DFT-PBEsol run on monoclinic PdPtGeSi [No. 6] finished: shortest center-to-vertex distance in the Si coordination polyhedron = 2.408 Å, d_max from Si to its first coordination shell = 2.907 Å